crystal, space group, theory, avg. NN distance at the S site (2 neighbors) [angstrom]
Sr2ZnCdO2S2, Cm, r2SCAN meta-GGA, 2.503